{"formula": "WThN3", "sg": "Pnma, #62", "xc": "r2SCAN meta-GGA", "shear modulus [GPa]": 118.9, "elastic modulus [GPa]": 312}
{"formula": "Ga4Ru5Mn", "sg": "P4/mmm, #123", "xc": "r2SCAN meta-GGA", "shear modulus [GPa]": 111, "elastic modulus [GPa]": 285, "Poisson's ratio": 0.29, "ρ [g/cm³]": 10.4, "modulus of hydrostatic compression [GPa]": 222, "universal anisotropy index A^U": 0.25}
{"formula": "Au2Pd3B", "sg": "Immm, #71", "xc": "r2SCAN meta-GGA", "shear modulus [GPa]": 29.0, "elastic modulus [GPa]": 82.1, "Poisson's ratio": 0.41, "ρ [g/cm³]": 13.6, "modulus of hydrostatic compression [GPa]": 157, "universal anisotropy index A^U": 1.6}
{"formula": "Mn2GdGe2", "sg": "I4/mmm, #139", "xc": "r2SCAN meta-GGA", "shear modulus [GPa]": 52, "elastic modulus [GPa]": 130}
{"formula": "Al4SiO8", "sg": "F-43m, #216", "xc": "r2SCAN meta-GGA", "shear modulus [GPa]": 115, "elastic modulus [GPa]": 281}
{"formula": "CoNdAsO", "sg": "P4/nmm, #129", "xc": "r2SCAN meta-GGA", "shear modulus [GPa]": 54, "elastic modulus [GPa]": 138}
{"formula": "PtY6P2S3", "sg": "C2/m, #12", "xc": "r2SCAN meta-GGA", "shear modulus [GPa]": 51.3, "elastic modulus [GPa]": 129, "Poisson's ratio": 0.25, "ρ [g/cm³]": 5.48, "modulus of hydrostatic compression [GPa]": 87.3, "universal anisotropy index A^U": 0.57}
{"formula": "Be2CuO2F", "sg": "R-3m, #166", "xc": "r²SCAN+U", "shear modulus [GPa]": 92, "elastic modulus [GPa]": 233}
{"formula": "gamma-nickel(II) orthosilicate", "xc": "r2SCAN meta-GGA", "shear modulus [GPa]": 107, "elastic modulus [GPa]": 277, "lab value": "shear modulus 106 GPa (spinel, single crystal, 298 K)"}
{"formula": "Mo2Ba3O9", "sg": "R-3c, #167", "xc": "r²SCAN+rVV10", "shear modulus [GPa]": 34, "elastic modulus [GPa]": 90}
{"formula": "NbBa2O3N", "sg": "Cmcm, #63", "xc": "r2SCAN meta-GGA", "shear modulus [GPa]": 56, "elastic modulus [GPa]": 145}
{"formula": "Ir9CoNb2", "sg": "P4/mmm, #123", "xc": "r2SCAN meta-GGA", "shear modulus [GPa]": 193, "elastic modulus [GPa]": 485, "Poisson's ratio": 0.25, "ρ [g/cm³]": 18.9, "modulus of hydrostatic compression [GPa]": 327, "universal anisotropy index A^U": 0.37}
{"formula": "Sn2NiY2", "sg": "C2/m, #12", "xc": "r2SCAN meta-GGA", "shear modulus [GPa]": 43.0, "elastic modulus [GPa]": 110, "Poisson's ratio": 0.28, "ρ [g/cm³]": 6.78, "modulus of hydrostatic compression [GPa]": 83.8, "universal anisotropy index A^U": 0.25}
{"formula": "Hf3Y5N8", "sg": "R-3m, #166", "xc": "r2SCAN meta-GGA", "shear modulus [GPa]": 154, "elastic modulus [GPa]": 371, "Poisson's ratio": 0.21, "ρ [g/cm³]": 8.54, "modulus of hydrostatic compression [GPa]": 209, "universal anisotropy index A^U": 0.02}
{"formula": "LaPdPtGa", "sg": "P-6m2", "xc": "r2SCAN meta-GGA", "shear modulus [GPa]": 34.2, "elastic modulus [GPa]": 92.5, "Poisson's ratio": 0.35, "ρ [g/cm³]": 10.3, "modulus of hydrostatic compression [GPa]": 100, "universal anisotropy index A^U": 0.18}
{"formula": "AuLa6Te5", "sg": "C2/m, #12", "xc": "r²SCAN+rVV10", "shear modulus [GPa]": 27.9, "elastic modulus [GPa]": 72.0, "Poisson's ratio": 0.29, "ρ [g/cm³]": 6.94, "modulus of hydrostatic compression [GPa]": 57.7, "universal anisotropy index A^U": 2.3}